Simulation summary

formula  symmetry  functional  formation energy per atom [eV atom⁻¹]
HgCdF<sub>4</sub>  Pmc2<sub>1</sub>, No. 26  optB86b-vdW  -1.87